Compound; Space group; Theory; Remark; Total magnetic moment [μB per formula unit]
ErPt2Si2; P4/nmm; r²SCAN; 4f moments left out; 0.00
Cu2PSe4F; I4/mmm; r²SCAN+rVV10; -; 0.00
VO2Br; P21/m; r²SCAN+rVV10; -; 0.00
Cd2ZnO3; Imm2; HSE; -; 0.00
VPd3Ni2Si2Ge; Pm; GGA-PBE; another spin order may be lower; 1.48
Ti2Zn3Sn; Immm; r²SCAN; -; 0.00
B6AsN4; P3; r²SCAN; -; 0.00
GdInCl6; C2/c; HSE06+D3(BJ); another spin order may be lower; 7.00